Computed values

UCd2P2O10 [C2/m, no. 12]; PBEsol+U (remark: doubtful); electron band mass 6.12 m_e
LiInO2 [I41/amd]; DFT-r2SCAN; electron band mass 0.31 m_e
Y2GeI2 [R-3m, no. 166]; r2SCAN+rVV10; electron band mass 0.39 m_e
Cs2LiYBr6 [R-3m, no. 166]; r2SCAN+rVV10; electron band mass 2.30 m_e
Gd4TiO4Se4 [C2/m, no. 12]; DFT-r2SCAN; electron band mass 0.66 m_e
In2CrF5 [C2/m]; r2SCAN+U+rVV10; electron band mass 1.40 m_e
K4WO5 [I4, no. 79], +2% biaxial strain in (110), no Poisson relaxation; DFT-r2SCAN; electron band mass 0.74 m_e
NaH2ICl8 [C2/m, no. 12]; r2SCAN+rVV10; electron band mass 2.10 m_e